Calculated properties

NaBaV3O9 in P-6c2, #188 | r2SCAN | mass density: 3.20 g/cm3 | formation energy ΔEcp relative to the most competing phases: 54 meV atom⁻¹ | cohesive energy: 5.70 eV per atom